Computed values

- Co5B2 [C2/c]: SevenNet-l3i5 (machine-learned potential) cell volume 258.1 Å³, number of formula units Z 4
- trigonal BaSr [P-3m1]: GGA-PBEsol cell volume 219.8 Å³, number of formula units Z 2